DFT results

- Cu₃MoNi₁₂ (space group P4/mmm, tetragonal): r²SCAN states at the Fermi level per eV per atom of its element (Mo 4d) 0.94, states at the Fermi level per eV per atom of its element (Ni 3d) 0.78, states at the Fermi level per eV per atom of its element (Cu 3d) 0.27
- Sr2InSn5 (space group Immm): r²SCAN states at the Fermi level per eV per atom of its element (Sr 4d) 0.27, states at the Fermi level per eV per atom of its element (In 5s) 0.11, states at the Fermi level per eV per atom of its element (In 5p) 0.32, states at the Fermi level per eV per atom of its element (Sn 5s) 0.077, states at the Fermi level per eV per atom of its element (Sn 5p) 0.41
- La₂PdZn₃ (space group Fmmm, orthorhombic): r²SCAN states at the Fermi level per eV per atom of its element (La 5d) 1.36, states at the Fermi level per eV per atom of its element (La 4f) 0.15, states at the Fermi level per eV per atom of its element (Pd 4d) 0.14, states at the Fermi level per eV per atom of its element (Zn 3d) 0.009
- BiSe₂Y₄ (space group Cmcm, orthorhombic): r2SCAN+rVV10 states at the Fermi level per eV per atom of its element (Y 4d) 0.66, states at the Fermi level per eV per atom of its element (Bi 6s) 0.013, states at the Fermi level per eV per atom of its element (Bi 6p) 0.048, states at the Fermi level per eV per atom of its element (Se 4p) 0.047